formula  space group  theory  result
LaYGa  Pnma  r2SCAN meta-GGA  elastic constant (C44) 26.7 GPa; elastic constant (C55) 19.7 GPa; elastic constant (C66) 32.9 GPa
GdVO3  Pc, No. 7  r2SCAN+U  elastic constant (C11) 242 GPa; elastic constant (C12) 55.5 GPa; elastic constant (C13) 62.4 GPa; elastic constant (C22) 248 GPa; elastic constant (C23) 112 GPa; elastic constant (C33) 247 GPa
Cu2AsS3  Cc, No. 9  r2SCAN meta-GGA  elastic constant (C46) -5.3 GPa
SrPdCu2Ga4  R-3m  r2SCAN meta-GGA  elastic constant (C11) 148 GPa; elastic constant (C12) 62.7 GPa; elastic constant (C13) 39.0 GPa; elastic constant (C33) 115 GPa; elastic constant (C44) 37.2 GPa; elastic constant (C14) -21.7 GPa